formula, symmetry, system, functional, calculated band gap [eV]
PdF4, "Fdd2, orthorhombic", ε_biax = +1.6% in the (001) plane, HSE06, 2.94
InTeF, "P2_1/m, monoclinic", -, HSE06, 1.64
LaRhCuZn(11-20) surface, "R3m, rhombohedral", 6.4 Å thick film, PBEsol, 0.00
C6H14CuN2O6, P21, -, r2SCAN+rVV10, 1.74
Ag2B2SeS3, C2, -, HSE06, 2.74
SrAu4Zn, "C2/m, monoclinic", -, HSE06, 0.00
Ga3AlPAs3, "Pmm2, orthorhombic", ε_biax = -3% in the (001) plane, HSE06, 1.67
TiNiGe half-Heusler, -, +0.8% [111] uniaxial strain, HSE06, 0.83
La4NiPdSn8, "Cm, monoclinic", -, PBEsol, 0.00
ZrVMo2N4, "P2/m, monoclinic", "P2/m-ordered, unlike-pair fraction 44%", r2SCAN, 0.00
K3NbF8, P63mc, -, HSE06, 4.90
(H3O)LiSO4, "Pna2_1, orthorhombic", -, r2SCAN, 6.46